Calculated properties

When Bi2O2Te (I4/mmm) is calculated with hybrid DFT (HSE06), the calculated min. direct gap is 1.71 eV.
When Tl₂CdGeTe₄ (I4̄2m) is calculated with DFT (r2SCAN), the crystallographic density Dx is 6.96 g/cm³, the energy relative to the most stable decomposition products is -6 meV atom⁻¹ and the crystal binding energy relative to isolated atoms is 2.62 eV atom⁻¹.
We ran DFT (PBEsol) on B3 beryllium selenide (under 8 GPa pressure) and found that its shear modulus (VRH average) is 59.16 GPa, its polycrystalline Young's modulus (Hill) is 150.5 GPa, its elastic stiffness constant C11 is 163.9 GPa, its elastic stiffness constant C12 is 82.88 GPa and its elastic stiffness constant C44 is 76.26 GPa.
When RbO (P6₃/mmc) is calculated with DFT (PBEsol), the volume per atom is 20.5 A^3/atom.
In experiments on CdSe (F-43m), the Young's modulus is 53 GPa (film, on GaSb (211)B substrate, nanoindentation). In experiments on CdSe (P63mc) at ambient pressure, the shear modulus is 15.3 GPa. We ran DFT (PBEsol) on sphalerite-type cadmium selenide (under 1 GPa pressure) and found that its shear modulus (VRH average) is 14.73 GPa, its polycrystalline Young's modulus (Hill) is 40.67 GPa, its elastic stiffness constant C11 is 67.72 GPa, its elastic stiffness constant C12 is 51.32 GPa and its elastic stiffness constant C44 is 21.79 GPa.
We ran DFT (r2SCAN) on LiSrAlAs2 (P2/m) and found that its formation energy is -1.05 eV atom⁻¹.
We ran hybrid DFT (HSE06) on calcium gallate (Fd3̄m) and found that its calculated min. direct gap is 4.60 eV, its crystallographic density Dx is 4.94 g/cm³ and its energy relative to the most stable decomposition products is 102 meV atom⁻¹.
We ran hybrid DFT (HSE06) on Li₂PtO₂ (Immm) and found that its calculated min. direct gap is 3.80 eV and its crystallographic density Dx is 7.69 g/cm³.